| crystal | space group | method | remark | net magnetic moment [μB/formula unit] |
|---|---|---|---|---|
| Mo2Br7Cl | Cm | rVV10 | another spin order may be lower | 2.00 |
| CoBr2·2H2O | C2/m | r2SCAN+U+rVV10 | - | 0.00 |
| CdMgSeS | Pna21 | r²SCAN | - | 0.00 |
| Ni5Cr | C2/m | r2SCAN+rVV10 | the magnetic order is undecided | 0.00 |
| Nb4MoS10 | R3m | r2SCAN+rVV10 | - | 3.28 |
| InNi3 | P63/mmc | r²SCAN | - | 0.00 |
| boron oxide | P1 | r²SCAN | - | 0.00 |
| Pd2Ir4P3 | I4/mmm | r²SCAN | - | 0.00 |
| MnCo5 | P-62m | optB88-vdW | doubtful | 2.93 |
| Ba2CoAu | R3m | GGA-PBEsol | another spin order may be lower | 0.57 |
| Ta2Mo | P4/nmm | r²SCAN | - | 0.00 |
| Fe3BO6 | Pnma | r2SCAN+U | - | 0.00 |